First-principles data

At the PBEsol level, KLaTi2O6 in C2/m (-2% uniaxial strain along [010]) shows a volume of 16 Å³ per atom.